{"formula": "NbAu2 on Si(001)", "xc": "r²SCAN", "interfacial energy σ [J/m^2]": 0.91}
{"formula": "HfGe2 on Si(001)", "xc": "r²SCAN", "interfacial energy σ [J/m^2]": 0.675}
{"formula": "CuAl2 on 4H-SiC(0001)", "xc": "r²SCAN", "interfacial energy σ [J/m^2]": 1.45}
{"formula": "Sc2Pt on ZnS(001)", "xc": "r²SCAN", "interfacial energy σ [J/m^2]": -0.84}
{"formula": "TiAl on diamond(111)", "xc": "r²SCAN", "interfacial energy σ [J/m^2]": 2.16}
{"formula": "La5Si3 on Si(111), with segregated F", "xc": "r²SCAN", "interfacial energy σ [J/m^2]": -1.63}
{"formula": "Ag3Sn on Si(110)", "xc": "r²SCAN", "interfacial energy σ [J/m^2]": 0.89}
{"formula": "TaPd2 on 4H-SiC(000-1)", "xc": "r²SCAN", "interfacial energy σ [J/m^2]": 1.42}